With r²SCAN with HSE06 band edges, we obtain for a N atom occupying a Se lattice site (N_Se) in magnesium zinc selenide MgZn₃Se₄ in I4̄2m, No. 121 (growth conditions giving the lowest defect formation energy) (remark: further charges may be stable) an E_f(q = +1, EF = E_VBM) of 3.45 eV, an E_f(q = 0, EF = E_VBM) of 2.90 eV and an E_f(q = -1, EF = E_VBM) of 3.10 eV.
Calculations on BaRh2(P2O7)2 in P-1 with DFT-r2SCAN yield a Fröhlich coupling constant α for electrons of 4.49, an electron polaron binding energy of 267 meV, a dimensionless Fröhlich hole–phonon coupling constant of 5.96 and an effective longitudinal optical phonon frequency of 56 meV.
With DFT-r2SCAN, we obtain for NiPTe in Pmn2₁, No. 31 a V/N of 18.1 Å³/atom.
With DFT-r2SCAN, we obtain for the titanium manganese nickel antimonide Ti₃Mn₂NiSb₃ in Imm2, No. 44 a ΔEf of -0.43 eV atom⁻¹.
With r²SCAN shifted to the HSE06 gap, we obtain for the silver vanadium oxide Ag₂V₂O₇ in Fdd2, No. 43 a calculated absorption onset relative to the band gap of 0.04 eV, a direct absorption edge (α = 10 μm⁻¹) of 1.96 eV, a direct contribution to the absorption coefficient at 589 nm of 43 per μm and a theoretical maximum power conversion efficiency of a 0.5 μm thick solar cell from direct absorption of 21.3 %.
With DFT-PBEsol, we obtain for an I atom occupying a Te lattice site (I_Te) in Ba₂AuTe₂F₂ in P4̄m2, No. 115 (1 in every 8 substituted) a substitution energy E_sub of -1.23 eV.
Calculations on Mg₃Fe₃(PO₄)₄ in P1, No. 1 with r²SCAN+U yield a hull distance of 7 meV per atom and a mass density of 3.17 g cm⁻³.
Calculations on half-Heusler TbNiSb with DFT-r2SCAN yield a largest ωLO among the polar modes of 186 cm-1.
Calculations on the cesium gold bismuth antimonide Cs₄Au₂BiSb in Amm2, No. 38 with r²SCAN+rVV10 yield a vibrational free energy at 50 K of 8 meV per atom, a vibrational free energy at 100 K of -6 meV per atom, a vibrational free energy at 200 K of -50 meV per atom, a vibrational free energy at 298 K of -105 meV per atom, a vibrational free energy at 600 K of -321 meV per atom and a vibrational free energy at 1000 K of -668 meV per atom.
With DFT-r2SCAN, we obtain for the yttrium platinum germanide Y₂Pt₆Ge in C2/m, No. 12 an average QTAIM atomic volume of Y of 14.0 Å^3, an average QTAIM atomic volume of Pt of 20.3 Å^3 and an average QTAIM atomic volume of Ge of 12.1 Å^3.
With r²SCAN+rVV10 and PBEsol+U, we obtain for the barium iron selenide BaFe₂Se₃ in Pmc2₁, No. 26 a frequency of the strongest IR mode of 200 cm-1, an integrated IR intensity (strongest peak) of 258 km/mol and a total intensity of the IR-active modes of 815 km/mol.
Calculations on Ho6WO12 in R-3 with DFT-r2SCAN yield a modulus of rigidity of 76.2 GPa, a Young's modulus of 198 GPa, a lateral contraction ratio ν of 0.30, a mass density of 9.03 g cm⁻³, an inverse volume compressibility of 164 GPa and an elastic anisotropy index Aᵁ of 0.20.
Calculations on the Ta-Pt-Zn compound TaPt₄Zn₃ in P4/mmm, No. 123 with DFT-HSE06 yield a near-Fermi-level density of states (DOS, window half-width ≈ 0.4 eV) of 0.276 states/eV per atom, a polycrystalline shear modulus in the Voigt-Reuss-Hill approximation of 88.08 GPa, a polycrystalline Young's modulus (Hill) of 230.4 GPa, a C11 of 369.5 GPa, a C12 of 98.43 GPa and a C13 of 152.5 GPa.
Calculations on Zn₂Sn₂Se₃Te in Cm, No. 8 with vdW-DF2 yield a V/N of 33.4 Å³/atom.
Calculations on Sc₄SeS₃Cl₄ in Fmm2, No. 42 with r²SCAN+D3(BJ) (remark: doubtful) yield a direction-averaged hole mass mh (harmonic mean) of 0.637 m0.
Calculations on Cs3NaCu2Cl6 in P-3m1 with r²SCAN+rVV10 yield a Cu quadrupolar coupling magnitude of 79.8 MHz, a position of the highest-frequency peak in the copper NQR spectrum of 39.9 MHz, an EFG Vzz (Cl) of 7.01 ×10²¹ V/m², a ηQ(Cl) of 0.31, a Cl quadrupolar coupling magnitude of 13.8 MHz and a position of the highest-frequency peak in the chlorine NQR spectrum of 7.03 MHz.
Calculations on n-type carriers in alpha-AuSe with HSE06 + SOC yield a Seebeck coefficient α for a doping density of 1e+18/cm³ at 300 K of -17 μV/K, a Seebeck coefficient α for a doping density of 1e+19/cm³ at 300 K of -17 μV/K, a Seebeck coefficient α for a doping density of 1e+20/cm³ at 300 K of -15 μV/K and a Seebeck coefficient α for a doping density of 1e+21/cm³ at 300 K of -25 μV/K.
With DFT-r2SCAN, we obtain for the barium copper gallium germanide Ba₂CuGa₄Ge₃ in P4̄m2, No. 115 an EFG Vzz (Ba) of -3.40 ×10²¹ V/m², a ηQ(Ba) of 0.28, a Ba quadrupolar coupling magnitude of 19.4 MHz, a position of the highest-frequency peak in the barium NQR spectrum of 9.82 MHz, an EFG Vzz (Cu) of -2.99 ×10²¹ V/m² and a ηQ(Cu) of 0.00.
With DFT-r2SCAN, we obtain for the Y-Hf-Ru compound YHf₂Ru₃ in P4/mmm, No. 123 a density of states at the Fermi level with spin-orbit coupling of 0.30 per eV per atom and an E_coh (SOC) of 6.44 eV atom⁻¹.
With DFT-r2SCAN, we obtain for the lanthanum copper silicide La₂Cu₃Si in Fmmm, No. 69 a N_5d(EF) of La in states/(eV·La atom) of 1.03, a N_4f(EF) of La in states/(eV·La atom) of 0.089, a N_3d(EF) of Cu in states/(eV·Cu atom) of 0.12 and a N_3p(EF) of Si in states/(eV·Si atom) of 0.52.
With r²SCAN+U, we obtain for K₄CuV₅O₁₅Cl in P4, No. 75 an on-site magnetic moment m_Cu of 0.75 Bohr magnetons.
With DFT-r2SCAN, we obtain for the yttrium niobium iron silicide Y₂NbFeSi₂ in P4̄m2, No. 115 a Si 3p orbital occupancy per atom of 3.1 and a barycentre of the filled part of the Si 3p band referenced to the Fermi energy of -2.64 eV.
With PBEsol+DMFT at 600 K with a fixed double counting, we obtain for NbVN2 in P63/mmc (double counting: fixed, bands: pbesol, kelvin: 600) a minimum of the magnetic-ion character at the VBM and at the CBM (DMFT, 0 if gapless or if the gap is set by a wide band) of 0.00 %.
With HSE12s, we obtain for NiCo₃Ge₃Si in R3, No. 146 ((101̄0) plane strained biaxially by -0.8%) a V/N of 11.4 Å³/atom.